{"compound": "Sc2Ni3Si5", "space_group": "Cmc21", "method": "r2SCAN", "absorption of a small sphere in water (400 to 700 nm) [μm²/μm³]": 10, "absorption of a small sphere in water (700 to 1350 nm) [μm²/μm³]": 4.0}
{"compound": "YAgZn2", "space_group": "Cmcm, orthorhombic", "method": "r2SCAN", "absorption of a small sphere in water (400 to 700 nm) [μm²/μm³]": 22, "absorption of a small sphere in water (700 to 1350 nm) [μm²/μm³]": 5.2}
{"compound": "Sr2Ag4InGa3", "space_group": "P-4m2, tetragonal", "method": "r2SCAN", "absorption of a small sphere in water (400 to 700 nm) [μm²/μm³]": 32, "absorption of a small sphere in water (700 to 1350 nm) [μm²/μm³]": 4.0}
{"compound": "Cu2HfIn", "space_group": "P63/mmc, hexagonal", "method": "r2SCAN", "absorption of a small sphere in water (400 to 700 nm) [μm²/μm³]": 13, "absorption of a small sphere in water (700 to 1350 nm) [μm²/μm³]": 4.7}
{"compound": "Ti2MnRu", "space_group": "Fm-3m, cubic", "method": "r2SCAN", "absorption of a small sphere in water (400 to 700 nm) [μm²/μm³]": 9.5, "absorption of a small sphere in water (700 to 1350 nm) [μm²/μm³]": 4.7}
{"compound": "NiAuSb4", "space_group": "P21/c, monoclinic", "method": "r2SCAN", "absorption of a small sphere in water (400 to 700 nm) [μm²/μm³]": 9.2, "absorption of a small sphere in water (700 to 1350 nm) [μm²/μm³]": 2.9}
{"compound": "Zr4PdCu3", "space_group": "Cm", "method": "r2SCAN", "absorption of a small sphere in water (400 to 700 nm) [μm²/μm³]": 18, "absorption of a small sphere in water (700 to 1350 nm) [μm²/μm³]": 4.3}
{"compound": "ZnIn3", "space_group": "R-3m, rhombohedral", "method": "r2SCAN", "absorption of a small sphere in water (400 to 700 nm) [μm²/μm³]": 5.3, "absorption of a small sphere in water (700 to 1350 nm) [μm²/μm³]": 1.9}